A15 Ta3Au (Pm-3n) by SCAN → density of states within about 0.2 eV of the Fermi level 1.341 states/eV per atom
RbCd2Bi2 (P-3m1, no. 164) by DFT (LDA) → volume 33.3 Å³ per atom
ZrVWC2 (R3m, no. 160) by DFT (PBE) → density of states within about 0.2 eV of the Fermi level 0.342 states/eV per atom
GaVC2 (P1), Ge substituting for Ga (site 5 of 5), 1 in 10 by DFT (PBEsol) → calculated widest gap near the Fermi level 0.482 eV, calculated gap between filled and empty levels 0.000 eV
CsCl-type LiAg (Pm-3m, no. 221), +2% biaxial strain in the (110) plane, other dimensions held by DFT (r2SCAN) → lowest optical phonon at the zone centre (negative if imaginary) 294.3 cm⁻¹
NaBeF3 (P2_1, no. 4) by r2SCAN+rVV10 → static dielectric constant 6.0
Na2MgTiS4 (I-4, no. 82) by DFT (r2SCAN) → change of the mean refractive index with pressure 19.13 10⁻³ per GPa, largest stress-optic coefficient 65.07 per TPa, largest acousto-optic figure of merit for longitudinal sound 17.79 10⁻¹⁵ s³/kg, largest Brillouin figure n⁷p²/ρv 536.1 10⁻⁹ m² s/kg
InSb, slab model of the (110) surface, about 11 Å thick, with P for the outermost Sb by DFT (PBE) → calculated band gap 0.39 eV
LiMnSb (F-43m, no. 216) by r2SCAN+rVV10 → density-of-states mass of the electrons 0.80 mₑ, electron mass in the lightest direction 0.79 mₑ, electron mass in the heaviest direction 0.79 mₑ, electrons' distance to the next band at their edge 0.43 eV, density-of-states mass of the holes 1.43 mₑ, hole mass in the lightest direction 1.27 mₑ
ZrTiN2 (Cmmm, no. 65) by DFT (r2SCAN) → density of states within about 0.4 eV of the Fermi level 0.393 states/eV per atom
CsAl(CO3)2 (C2, no. 5) by DFT (PBE) → volume 17.5 Å³ per atom
AlBN2 (R3m, no. 160), +3% biaxial strain in the (0001) plane by DFT (PBEsol) → strain normal to the (0001) plane -0.826 %
Cs2TlBiCl6 (R-3, no. 148) by r2SCAN+rVV10 (remark: without LO-TO splitting) → highest zone-center phonon frequency 264 cm⁻¹
Li2C6I (R3m) by r2SCANh → formation energy -0.32 eV per atom
TaIrSi (F-43m, no. 216), compare: structure by PBEsol against the same structure → energy in PBEsol above the lower structure in its try's report 131 meV per atom
Ba2LuVO6 (Fm-3m) by hybrid DFT (HSE06) → calculated least direct gap 2.91 eV